DFT results

compound	symmetry	theory	remark	result
Sc3FeRh2	P4/mmm	r²SCAN	another spin order may be lower	total magnetic moment per formula unit 1.48 μB
Cs4ThO4	I4/mmm	r²SCAN	-	magnetic moment per formula unit 0.00 μB
KCu2PaSe4	Cm	r²SCAN	-	total spin moment 0.00 μB/formula unit
Ra3Zr2O7	I4/mmm	r²SCAN	-	net magnetic moment 0.00 μB per formula unit
CdFeTi2O6	Pmc21	PBE+U	-	total spin moment 0.00 μB/formula unit
Y3Co3In	Cmcm	PBEsol	doubtful: two programs disagree under PBEsol; other calculations of this phase find no net moment	net moment 0.75 μB/formula unit
rhombohedral double perovskite NiLa2MnO6	-	optPBE-vdW	-	magnetic moment per formula unit 5.0 μB
BaEuH2Cl2	Imma	PBEsol+SOC	another spin order may be lower	magnetic moment 6.96 μB per formula unit
LaBi26MnSe18S3	R3	r2SCAN+rVV10	the magnetic order is undecided	M_tot 4.93 μB per formula unit
Sc3Zr3MnBiSb	P-6	TM	another spin order may be lower	magnetic moment per formula unit 1.97 μB
Li4TiCrO6	C2	PBE+U	-	magnetic moment 2.00 μB per formula unit
Pd5Ni	P-62m	MS-PBEl	-	magnetic moment per formula unit 2.77 μB
MnAu8Cu2	C2/m	HSE06	another spin order may be lower	total magnetic moment per formula unit 4.48 μB
CoPt3	Pm-3m	TPSS	-	net magnetic moment 2.91 μB/formula unit
Tl2NiRh3F12	R-3m	r2SCAN+U	-	magnetic moment per formula unit 1.00 μB
Heusler Co2TiAl	Fm-3m	HSEsol	in its own antiferromagnetic order	net magnetic moment 0.00 μB/formula unit
Nd3Ni13B2	P6/mmm	MS2	in its own antiferromagnetic order; 4f moments left out	magnetic moment 0.00 μB per formula unit
Ac2PbSe	R-3m	r2SCAN+rVV10	-	net moment 0.00 μB/formula unit
CdMn3V4O12	C2/m	r²SCAN	another spin order may be lower	magnetic moment 4.90 μB/formula unit
Be4SiB4	Cc	PBE	-	net magnetic moment 0.00 μB per formula unit
Cu2AlSe3	Cc	r2SCAN+rVV10	-	M_tot per f.u. 0.00 Bohr magnetons
LiBe6	P-6m2	r²SCAN	-	total spin moment 0.00 μB per formula unit
GaVF6	R-3	r2SCAN+rVV10	the magnetic order is undecided	magnetic moment 2.0 μB per formula unit
CuZn3BS5	P1	HSEsol	-	magnetic moment 0.00 μB/formula unit
FeCo4	C2/m	WC	-	magnetic moment per formula unit 8.88 μB
CrFeCoSi	F-43m	r²SCAN	-	net magnetic moment 3.0 μB per formula unit
CaZr5C3	P3m1	r²SCAN	the magnetic order is undecided	total spin moment 0.27 μB per formula unit
LaMnB4	Pbam	r²SCAN	-	total magnetic moment 0.00 μB/formula unit
FeNi3Al2Si2	P1	r²SCAN	-	net moment per formula unit 0.00 μB
β-chromium phosphate	Cmcm	r2SCAN+U	-	magnetic moment 0.00 μB/formula unit
TiRhAl	P63/mmc	r²SCAN	-	total spin moment per formula unit 0.00 μB
SrAlSbO4	Pccn	r²SCAN	-	M_tot per f.u. 0.00 Bohr magnetons